Ba₂IrNi [R3m] / r2SCAN+rVV10 / total spin moment (SOC included) 0.68 μB per formula unit
AsCo₂LaSb [P4/nmm] / r²SCAN / total spin moment (SOC included) 1.32 μB per formula unit